Simulation summary

- SrNi5Zn7 [Imm2]: r2SCAN meta-GGA Sr 4d projected DOS at the Fermi level (states/eV per Sr atom) 0.39, Ni 3d projected DOS at the Fermi level (states/eV per Ni atom) 0.48, Zn 3d projected DOS at the Fermi level (states/eV per Zn atom) 0.008
- Pt4AlSi [P4/mmm]: r2SCAN meta-GGA Pt 5d projected DOS at the Fermi level (states/eV per Pt atom) 0.081, Al 3p projected DOS at the Fermi level (states/eV per Al atom) 0.11, Si 3p projected DOS at the Fermi level (states/eV per Si atom) 0.16
- Ba2IrPt3Sn4 [P-4m2]: r2SCAN meta-GGA Ba 5d projected DOS at the Fermi level (states/eV per Ba atom) 0.49, Ir 5d projected DOS at the Fermi level (states/eV per Ir atom) 1.06, Pt 5d projected DOS at the Fermi level (states/eV per Pt atom) 0.30, Sn 5s projected DOS at the Fermi level (states/eV per Sn atom) 0.044, Sn 5p projected DOS at the Fermi level (states/eV per Sn atom) 0.49
- YMg4Rh5 [P4/mmm]: r2SCAN meta-GGA Y 4d projected DOS at the Fermi level (states/eV per Y atom) 0.32, Rh 4d projected DOS at the Fermi level (states/eV per Rh atom) 0.52